Calculated properties

monoclinic Er$_{2}$ScIn$_{3}$Te$_{6}$ in #12
functional: r2SCAN+rVV10
enthalpy of formation: -1.1 eV/atom

hexagonal ZrCuIn in #194
functional: PET-OMAD-S (machine-learned potential)
enthalpy of formation: -0.3 eV/atom